First-principles data

kyanite-type Al2GeO5 in P-1, Si on Al's site, site 2i at 0.04 0.32 0.3, in the growth that favours it most / r²SCAN with HSE06 band edges / defect formation energy of the +1 charge state for EF at the valence band edge -2.37 eV / defect formation energy of the -1 charge state for EF at the valence band edge 8.46 eV